Q: What does r²SCAN give for the C-F pair (C<sub>O</sub>–F<sub>O</sub>) in monoclinic HfO<sub>2</sub> (P2<sub>1</sub>/c, no. 14)?
A: The binding energy (positive if they attract) (C_O(+3) + F_O(+1) → C_O–F_O(+4)) is -0.53 eV, the binding energy (positive if they attract) (C_O(+1) + F_O(+1) → C_O–F_O(+2)) is 0.05 eV and the binding energy (positive if they attract) (C_O(-2) + F_O(+1) → C_O–F_O(-1)) is 0.73 eV.